Calculated properties

Q: What does r2SCAN give for sodalite-type Mg4P6N12S?
A: The highest linear electro-optical (Pockels) coefficient is 1.05 pm/V, the largest product of the cubed refractive index and the Pockels coefficient is 7.44 pm/V, the highest n³r normalized by the relative permittivity in the field direction is 1.01 pm/V and the RI is 1.921.

Q: What does r²SCAN+rVV10 give for Rb5CuO3 (rubidium copper oxide) (space group No. 71)?
A: The volume is 24.1 A^3/atom.

Task: estimate the r2SCAN result for La(HCO2)3 (space group No. 160) (remark: signs depend on the cell's orientation).
Answer: ionic Pockels coefficient r22 -2.04 pm/V, ionic Pockels coefficient r51 -1.92 pm/V, ionic Pockels coefficient r33 1.02 pm/V and ionic Pockels coefficient r13 -0.62 pm/V

Q: What does r²SCAN+U give for MnCr2O4 (manganese chromium oxide) (space group No. 62)?
A: The E_hull is 75 meV/atom and the calculated density is 5.43 g/cm³.
In the lab, MnCr2O4 (cubic, Fd-3m) shows a density of 4.97 g/cm³ (293 K).

Task: estimate the r²SCAN+SOC result for hole carriers in ordered Hg0.5Zn0.5Te (space group No. 122) (remark: The undoped crystal's own electrons and holes change the coefficient by 10 μV/K or more up to 10¹⁸ per cm³ at 600 K and up to 10¹⁹ at 900 K, and the second set's often at heavier doping and lower temperature too. Those values, of which some even have their sign reversed, hang on the gap, and on giving electrons and holes the same relaxation time. r2SCAN usually makes a gap too narrow. HSE06 gives these bands a gap of 0.79 eV).
Answer: maximum S²σ/τ at 900 K for abs(S) ≥ 100 μV/K 27 ×10¹⁰ W/(m K² s)

Task: estimate the r²SCAN+U result for Tl3SnV2F9 (thallium tin vanadium fluoride) (space group No. 164).
Answer: me* 0.96 mₑ

Q: What does r²SCAN+rVV10 with HSE06 band edges give for Fm-3m GeTe(100) on F-43m GaN(110)?
A: The valence-band edge of the film above that of the substrate is 2.18 eV and the conduction-band edge of the film above that of the substrate is -0.543 eV.

Q: What does r²SCAN with HSE06 band edges give for Te on Bi's site in antiperovskite Ca3BiN (space group Pm-3m) (in the growth that favours it most)?
A: The defect formation energy at the valence band maximum (q = +1) is -0.93 eV and the defect formation energy at the valence band maximum (q = 0) is 0.11 eV.